DFT results

Within HSE06+SOC, holes in Ag2In2Te3S (C2) is found to have a Seebeck coefficient at 300 K (doping 1e+18 per cm³) of 411 μV/K, a Seebeck coefficient at 300 K (doping 1e+19 per cm³) of 231 μV/K, a Seebeck coefficient at 300 K (doping 1e+20 per cm³) of 110 μV/K and a Seebeck coefficient at 300 K (doping 1e+21 per cm³) of 38 μV/K.

VCo2Si2 (I4/mmm) was studied in HSE (remark: doubtful: a missing or small moment may come from starting with too little spin, or none), where its elastic constant C33 equals 405.4 GPa and its elastic constant C44 equals 64.04 GPa.

Cu6La6O17 (C2/m) was studied in r²SCAN, where its plasma frequency equals 2.41 eV, its rms Fermi velocity equals 4.85 ×10⁵ m/s, its resistivity times mean free path equals 43.4 ×10⁻¹⁶ Ω m², its lowest plasma frequency equals 0.07 eV, its highest plasma frequency equals 3.84 eV and its resistivity times mean free path along best axis equals 18.1 ×10⁻¹⁶ Ω m².

Within r2SCAN+rVV10, Ti5Te4(110) [I4/m]/Cu2CdGeTe4(110) [I-42m] is found to have a shortest distance across of 2.59 Å and an interface dipole of -0.816 eV.

OsAlLi4O6 (C2) was studied in r²SCAN, where its energy of formation equals -2.19 eV per atom.

A N_O center in barium disilicate (C2/c) (8f position, fractional coordinates 0.24, 0.44, 0.78, synthesis conditions most favouring the defect) was studied in r2SCAN with HSE06 band edges, where its formation energy with Fermi level in mid gap equals 1.96 eV.

Within vdW-DF2, Ba4Ge3S9Cl2 (P6_3) is found to have a lattice constant a of 10.147 Å and a lattice constant c of 12.362 Å. Experimentally, it has a = 9.82, c = 12.054 Å (hexagonal).

Cr2NaCs3Cl9 (P-3m1) was studied in HSE, where its theoretical least direct gap equals 0.49 eV.